Ca3Pd3In (space group Cmcm) by r²SCAN -> intraband plasma frequency 3.60 eV, root-mean-square Fermi velocity 5.17 ×10⁵ m/s, product of electrical resistivity ρ and carrier mean free path λ 21.2 ×10⁻¹⁶ Ω m², minimum plasma frequency 2.94 eV, largest principal value of ω_p 4.39 eV, ρλ along the most favorable axis 15.2 ×10⁻¹⁶ Ω m²
HfZn3 (space group P6_3/mmc) by r²SCAN -> intraband plasma frequency 4.55 eV, root-mean-square Fermi velocity 5.23 ×10⁵ m/s, product of electrical resistivity ρ and carrier mean free path λ 13.8 ×10⁻¹⁶ Ω m², minimum plasma frequency 4.41 eV, largest principal value of ω_p 4.62 eV, ρλ along the most favorable axis 13.7 ×10⁻¹⁶ Ω m²
TiCrAlC (space group P6_3mc) by r²SCAN -> intraband plasma frequency 2.02 eV, root-mean-square Fermi velocity 2.16 ×10⁵ m/s, product of electrical resistivity ρ and carrier mean free path λ 27.8 ×10⁻¹⁶ Ω m², minimum plasma frequency 1.21 eV, largest principal value of ω_p 2.32 eV, ρλ along the most favorable axis 21.1 ×10⁻¹⁶ Ω m²
LiPd3Ga (space group Cmcm) by r²SCAN -> intraband plasma frequency 5.90 eV, root-mean-square Fermi velocity 8.67 ×10⁵ m/s, product of electrical resistivity ρ and carrier mean free path λ 13.2 ×10⁻¹⁶ Ω m², minimum plasma frequency 5.79 eV, largest principal value of ω_p 6.10 eV, ρλ along the most favorable axis 12.4 ×10⁻¹⁶ Ω m²
Ca3Au4Sn2 (space group C2/m) by r²SCAN -> intraband plasma frequency 4.07 eV, root-mean-square Fermi velocity 6.27 ×10⁵ m/s, product of electrical resistivity ρ and carrier mean free path λ 19.8 ×10⁻¹⁶ Ω m², minimum plasma frequency 2.84 eV, largest principal value of ω_p 5.17 eV, ρλ along the most favorable axis 12.0 ×10⁻¹⁶ Ω m²
Ca2Rh3As (space group R-3m) by r²SCAN -> intraband plasma frequency 3.82 eV, root-mean-square Fermi velocity 4.46 ×10⁵ m/s, product of electrical resistivity ρ and carrier mean free path λ 16.3 ×10⁻¹⁶ Ω m², minimum plasma frequency 3.63 eV, largest principal value of ω_p 4.18 eV, ρλ along the most favorable axis 15.1 ×10⁻¹⁶ Ω m²
CaYMgAl (space group F-43m) by r²SCAN -> intraband plasma frequency 2.80 eV, root-mean-square Fermi velocity 4.44 ×10⁵ m/s, product of electrical resistivity ρ and carrier mean free path λ 29.3 ×10⁻¹⁶ Ω m²
Sr2Cu4AuGe3 (space group P-4m2) by r²SCAN -> intraband plasma frequency 4.57 eV, root-mean-square Fermi velocity 6.31 ×10⁵ m/s, product of electrical resistivity ρ and carrier mean free path λ 15.7 ×10⁻¹⁶ Ω m², minimum plasma frequency 2.53 eV, largest principal value of ω_p 5.31 eV, ρλ along the most favorable axis 12.0 ×10⁻¹⁶ Ω m²
La6Pt2In (space group C2/m) by r²SCAN -> intraband plasma frequency 2.55 eV, root-mean-square Fermi velocity 2.95 ×10⁵ m/s, product of electrical resistivity ρ and carrier mean free path λ 23.7 ×10⁻¹⁶ Ω m², minimum plasma frequency 2.38 eV, largest principal value of ω_p 2.77 eV, ρλ along the most favorable axis 20.3 ×10⁻¹⁶ Ω m²
La5Sb3 (space group P6_3/mcm) by r2SCAN+rVV10 -> intraband plasma frequency 2.41 eV, root-mean-square Fermi velocity 3.13 ×10⁵ m/s, product of electrical resistivity ρ and carrier mean free path λ 30.9 ×10⁻¹⁶ Ω m², minimum plasma frequency 1.86 eV, largest principal value of ω_p 3.25 eV, ρλ along the most favorable axis 18.1 ×10⁻¹⁶ Ω m²
Sc11Ru4 (space group Fm-3m) by r²SCAN -> intraband plasma frequency 1.62 eV, root-mean-square Fermi velocity 2.29 ×10⁵ m/s, product of electrical resistivity ρ and carrier mean free path λ 46.8 ×10⁻¹⁶ Ω m²
Y2Pd9Sn (space group P4/mmm) by r²SCAN -> intraband plasma frequency 3.53 eV, root-mean-square Fermi velocity 4.96 ×10⁵ m/s, product of electrical resistivity ρ and carrier mean free path λ 21.0 ×10⁻¹⁶ Ω m², minimum plasma frequency 3.09 eV, largest principal value of ω_p 3.74 eV, ρλ along the most favorable axis 19.3 ×10⁻¹⁶ Ω m²
MgNiIr2 (space group Cm) by r²SCAN -> intraband plasma frequency 4.44 eV, root-mean-square Fermi velocity 4.21 ×10⁵ m/s, product of electrical resistivity ρ and carrier mean free path λ 11.3 ×10⁻¹⁶ Ω m², minimum plasma frequency 3.29 eV, largest principal value of ω_p 5.78 eV, ρλ along the most favorable axis 7.36 ×10⁻¹⁶ Ω m²
Ba2Mg7 (space group R-3m) by r²SCAN -> intraband plasma frequency 2.98 eV, root-mean-square Fermi velocity 3.88 ×10⁵ m/s, product of electrical resistivity ρ and carrier mean free path λ 23.7 ×10⁻¹⁶ Ω m², minimum plasma frequency 2.56 eV, largest principal value of ω_p 3.17 eV, ρλ along the most favorable axis 22.0 ×10⁻¹⁶ Ω m²
V5FeIr4 (space group P4/mmm) by r²SCAN -> intraband plasma frequency 5.13 eV, root-mean-square Fermi velocity 3.94 ×10⁵ m/s, product of electrical resistivity ρ and carrier mean free path λ 8.00 ×10⁻¹⁶ Ω m², minimum plasma frequency 3.04 eV, largest principal value of ω_p 5.90 eV, ρλ along the most favorable axis 5.93 ×10⁻¹⁶ Ω m²
HgAs2Cl6 (space group C2/c) by r2SCAN+rVV10 -> intraband plasma frequency 2.33 eV, root-mean-square Fermi velocity 4.81 ×10⁵ m/s, product of electrical resistivity ρ and carrier mean free path λ 68.8 ×10⁻¹⁶ Ω m², minimum plasma frequency 0.15 eV, largest principal value of ω_p 4.04 eV, ρλ along the most favorable axis 23.2 ×10⁻¹⁶ Ω m²
BaInSn (space group P6_3/mmc) by r²SCAN -> intraband plasma frequency 1.61 eV, root-mean-square Fermi velocity 4.00 ×10⁵ m/s, product of electrical resistivity ρ and carrier mean free path λ 87.0 ×10⁻¹⁶ Ω m², minimum plasma frequency 1.59 eV, largest principal value of ω_p 1.64 eV, ρλ along the most favorable axis 74.0 ×10⁻¹⁶ Ω m²
Ba2Ag3AlSn4 (space group P-4m2) by r²SCAN -> intraband plasma frequency 4.33 eV, root-mean-square Fermi velocity 6.86 ×10⁵ m/s, product of electrical resistivity ρ and carrier mean free path λ 20.1 ×10⁻¹⁶ Ω m², minimum plasma frequency 2.20 eV, largest principal value of ω_p 5.07 eV, ρλ along the most favorable axis 15.2 ×10⁻¹⁶ Ω m²
HfCuIn (space group P6_3mc) by r²SCAN -> intraband plasma frequency 2.63 eV, root-mean-square Fermi velocity 4.86 ×10⁵ m/s, product of electrical resistivity ρ and carrier mean free path λ 36.9 ×10⁻¹⁶ Ω m², minimum plasma frequency 2.07 eV, largest principal value of ω_p 2.86 eV, ρλ along the most favorable axis 31.5 ×10⁻¹⁶ Ω m²
PtAl2 (space group Pnma) by r²SCAN -> intraband plasma frequency 5.54 eV, root-mean-square Fermi velocity 8.17 ×10⁵ m/s, product of electrical resistivity ρ and carrier mean free path λ 13.9 ×10⁻¹⁶ Ω m², minimum plasma frequency 5.31 eV, largest principal value of ω_p 5.87 eV, ρλ along the most favorable axis 12.9 ×10⁻¹⁶ Ω m²
LaRhPdGa2 (space group P4/nmm) by r²SCAN -> intraband plasma frequency 3.96 eV, root-mean-square Fermi velocity 5.03 ×10⁵ m/s, product of electrical resistivity ρ and carrier mean free path λ 17.1 ×10⁻¹⁶ Ω m², minimum plasma frequency 3.08 eV, largest principal value of ω_p 4.33 eV, ρλ along the most favorable axis 14.3 ×10⁻¹⁶ Ω m²
ScZr5N6 (space group C2/m) by r²SCAN -> intraband plasma frequency 6.49 eV, root-mean-square Fermi velocity 8.20 ×10⁵ m/s, product of electrical resistivity ρ and carrier mean free path λ 10.1 ×10⁻¹⁶ Ω m², minimum plasma frequency 5.88 eV, largest principal value of ω_p 7.05 eV, ρλ along the most favorable axis 8.73 ×10⁻¹⁶ Ω m²
Sr3Pd6In2 (space group Im-3m) by r²SCAN -> intraband plasma frequency 2.97 eV, root-mean-square Fermi velocity 4.04 ×10⁵ m/s, product of electrical resistivity ρ and carrier mean free path λ 24.3 ×10⁻¹⁶ Ω m²
SrPt5As2 (space group Immm) by r²SCAN -> intraband plasma frequency 3.07 eV, root-mean-square Fermi velocity 3.17 ×10⁵ m/s, product of electrical resistivity ρ and carrier mean free path λ 18.6 ×10⁻¹⁶ Ω m², minimum plasma frequency 2.91 eV, largest principal value of ω_p 3.35 eV, ρλ along the most favorable axis 16.7 ×10⁻¹⁶ Ω m²